crystal & space group & method & total magnetic moment per atom [Bohr magnetons per atom] \\
\hline
Co2Ni2Pt & I4/mmm & r²SCAN & 1.1 \\